crystal; symmetry; theory; remark; result
cubic Cu7LuO12; Im-3, #204; SG4; -; "unit cell volume 375.7 Å³; number of atoms in the cell 40"
Ti; Im-3m; PBE; -; "unit cell volume 34.55 Å³; number of atoms in the cell 2"
VNi5; Cmmm; r2SCAN; -; "unit cell volume (12 atoms) 128.5 Å³; volume per atom 10.70 Å³"
monoclinic K5Ni2O6; C2/m, #12; r2SCAN; -; "unit cell volume 437.6 Å³; number of formula units Z 2"
orthorhombic AgAsK2; Cmcm, #63; HSEsol; -; unit cell volume (Z = 4) 467.2 Å³
tetragonal CaS4W; I41/a, #88; r²SCAN+SOC; -; unit cell volume (24 atoms) 585.7 Å³
tetragonal PdPtSb2Yb2; P-4m2, #115; HSEsol; -; "unit cell volume (6 atoms) 140.7 Å³; volume per atom 23.45 Å³"
Ti2WO6; P-31m; r²SCAN+U; -; "unit cell volume 96.12 Å³; number of formula units Z 1"
orthorhombic AuCsHgTe2; Cmme, #67; PET-OMat-S (machine-learned potential); -; "unit cell volume 798.8 Å³; number of formula units Z 4; volume per atom 39.94 Å³"
RuNbO4; Cmmm; SevenNet-l3i5 (machine-learned potential); -; unit cell volume (12 atoms) 138.0 Å³
rhombohedral GaHgN3O6; R3, #146; r2SCAN; -; unit cell volume (hexagonal axes, 33 atoms) 488.0 Å³
tetragonal CsPbI3 (cesium lead triiodide); P4/mbm, #127; r²SCAN+rVV10; -; "unit cell volume 477.4 Å³; number of atoms in the cell 10"
cubic Nb13Ti3; Pm-3m, #221; r2SCAN; -; unit cell volume (16 atoms) 286.6 Å³
trigonal AlIn3N3P; P3m1, #156; rMS-RPBEl; -; unit cell volume (8 atoms) 136.2 Å³
rhombohedral AgCo3Cu3; R3m, #160; EAM (force field); -; "unit cell volume (hexagonal axes) 262.7 Å³; number of atoms in the cell 21; volume per atom 12.51 Å³"
low quartz (silicon dioxide); -; PW91; -; unit cell volume (Z = 3) 114.6 Å³
monoclinic Cl6HgTl2Zn; C2/m, #12; r²SCAN+rVV10; -; unit cell volume (20 atoms) 516.6 Å³
orthorhombic Ge4Hf2TiZr3; Amm2, #38; r2SCAN; -; "unit cell volume 374.0 Å³; number of formula units Z 2"
tetragonal AlSb; I41/amd, #141; SevenNet-l3i5 (machine-learned potential); doubtful: it relaxed to a cell whose proportions differ from the given one's by over 8%; "unit cell volume 180.5 Å³; number of atoms in the cell 8"
olivine-type Cd2GeO4; Pnma; HSE06+D3; -; unit cell volume (28 atoms) 377.2 Å³
tetragonal AgCuIr; P4/nmm, #129; PBEsol; -; "unit cell volume 83.91 Å³; number of atoms in the cell 6"
LaSbAs2O8; I-4; HSE06; -; unit cell volume (Z = 2) 304.4 Å³
tetragonal NbRu2Zn; P4/mmm, #123; PBEsol; -; "unit cell volume 57.27 Å³; number of formula units Z 1; volume per atom 14.32 Å³"
rhombohedral NRbS3; R3m, #160; PET-MAD-S 1.6 (machine-learned potential); -; "unit cell volume (hexagonal axes) 397.0 Å³; number of formula units Z 3"